Q: What does r2SCAN+rVV10 give for monoclinic CuPdBa4 in P2/m, #10?
A: The total magnetization is 0.53 μB per formula unit.

Q: What does r2SCAN give for orthorhombic AgBa2O3 in Pbcm, #57?
A: The total spin moment is 0.00 μB per formula unit.

Task: estimate the r2SCAN result for SrPdZn in Pnma.
Answer: net moment per formula unit 0.00 μB

Q: What does PBEsol give for tetragonal Au4V in I4/m, #87 (remark: other calculations of this phase find no net moment)?
A: The magnetic moment is 2.09 μB/formula unit.

Q: What does r2SCAN give for ScMoSi in Pnma?
A: The total magnetization is 0.00 μB per formula unit.

Q: What does r2SCAN+rVV10 give for inverse Heusler Fe2CoSi in F-43m?
A: The total magnetic moment is 5.2 μB per formula unit.

Task: estimate the HSE06 result for monoclinic Au6NiCoMn in Cm, #8 (remark: doubtful: the cells may be in different spin or electronic states, so their differences needn't come from the stated change; another spin order may be lower).
Answer: magnetic moment 8.00 μB/formula unit

Q: What does HSEsol give for monoclinic Ta3YN6 in P21/m, #11?
A: The net magnetic moment is 0.00 μB/formula unit.

Q: What does optB86b-vdW give for zavaritskite (BiOF) in P4/nmm?
A: The total magnetic moment per formula unit is 0.00 μB.

Task: estimate the r2SCAN result for A-site-ordered perovskite Ru4Cu3NdO12 (remark: 4f moments left out).
Answer: total magnetic moment 4.0 μB/formula unit

Task: estimate the PBE result for monoclinic PO2 in C2, #5.
Answer: net magnetic moment 0.00 μB per formula unit

Task: estimate the LDA result for MgY2CrB in P4/mmm (remark: another spin order may be lower).
Answer: total magnetic moment 2.14 μB per formula unit

Task: estimate the r2SCAN+D4 result for high-temperature germanium diselenide.
Answer: total spin moment per formula unit 0.00 μB

Task: estimate the r2SCAN+rVV10 result for orthorhombic Be3Li2K2F10 in P21212, #18.
Answer: magnetic moment 0.00 μB per formula unit

Task: estimate the r2SCAN result for orthorhombic LiB6C in Immm, #71.
Answer: total magnetic moment 0.00 μB per formula unit

Task: estimate the r2SCAN+rVV10 result for monoclinic Cd2Sb2AsI in C2/c, #15.
Answer: net moment per formula unit 0.00 μB

Q: What does r2SCAN+rVV10 give for orthorhombic CrIn2TeO8 in Cmmm, #65 (remark: other calculations of this phase find no net moment)?
A: The magnetic moment per formula unit is 2.00 μB.

Q: What does PBEsol give for cubic CdCoMn2 in F-43m, #216 (remark: not the ground state)?
A: The total magnetic moment is 7.13 μB per formula unit.

Task: estimate the r2SCAN+rVV10 result for rhombohedral Bi3AsTe6 in R3m, #160.
Answer: total magnetic moment per formula unit 0.00 μB

Task: estimate the r2SCAN+rVV10 result for wurtzite manganese monosulfide.
Answer: total spin moment 0.00 μB/formula unit

Q: What does r2SCAN+rVV10 give for PuICl6 in C2/m?
A: The net moment per formula unit is 0.00 μB.

Task: estimate the r2SCAN+rVV10 result for PbMnTeO6 in P312.
Answer: total spin moment per formula unit 0.00 μB

Q: What does r2SCAN give for trigonal Ca9As2S6 in P-31m, #162?
A: The total magnetic moment per formula unit is 0.00 μB.

Q: What does PW91 give for trigonal PdPtCo in P3m1, #156 (remark: other calculations of this phase find no net moment)?
A: The magnetic moment is 2.56 μB/formula unit.

Q: What does r2SCAN give for rhombohedral NdAlO3 (neodymium aluminate) in R-3c, #167 (remark: 4f moments left out)?
A: The magnetic moment is 0.00 μB/formula unit.

Q: What does optPBE-vdW give for tetragonal SnRh2V in I4/mmm, #139 (remark: other calculations of this phase find no net moment)?
A: The magnetic moment per formula unit is 1.28 μB.

Q: What does r2SCAN give for triclinic ZrHf14CrO32 in P1, #1 (remark: the magnetic order is undecided)?
A: The net magnetic moment is 2.00 μB per formula unit.

Task: estimate the revTPSS result for tetragonal ZnAg2SiTe4 in I-42m, #121.
Answer: total spin moment 0.00 μB/formula unit

Q: What does r2SCAN+rVV10 give for Mo3As5Te2 in I4/mmm?
A: The total spin moment per formula unit is 0.00 μB.

Task: estimate the LDA result for cubic InFeBa2O6 in Fm-3m, #225 (remark: not the ground state).
Answer: M_tot per f.u. 3.15 μB

Task: estimate the r2SCAN result for monoclinic Fe2LiP2O8 in Cm, #8.
Answer: total magnetic moment 0.00 μB per formula unit

Q: What does r2SCAN give for hexagonal Nb4N5 in P-6m2, #187?
A: The total spin moment per formula unit is 0.00 μB.